## Ca2CdZnZr2Ti2O12 (P42, tetragonal)
DFT-r2SCAN results
unit cell volume: 465.6 Å³
number of atoms in the cell: 40

## Cs2PoCl6 (Fm-3m, cubic)
r2SCAN+rVV10 results
unit cell volume (Z = 4): 1144 Å³

## Sr-Mg-Sn compound Sr3Mg4Sn4 (Immm, orthorhombic)
DFT-r2SCAN results
unit cell volume (22 atoms): 624.6 Å³

## Sr-Pt compound Sr2Pt3 (Cmce, orthorhombic)
DFT-r2SCAN results
unit cell volume: 463.6 Å³
number of atoms in the cell: 20

## Li4Sr3P4 (lithium strontium phosphide) (Immm, orthorhombic)
r2SCAN+rVV10 results
unit cell volume: 434.3 Å³
number of atoms in the cell: 22

## KZnSb (potassium zinc antimonide) (P63/mmc, hexagonal)
DFT-HSE06 results
unit cell volume (6 atoms): 190.9 Å³

## AgAuTe (C2/m)
DFT-r2SCAN results
remark: doubtful: it relaxed to a cell whose proportions differ from the given one's by over 8%
unit cell volume (Z = 4): 305.2 Å³

## hexagonal tungstia (P6/mmm, hexagonal)
DFT-PBE results
unit cell volume (Z = 3): 181.0 Å³
volume per atom: 15.09 Å³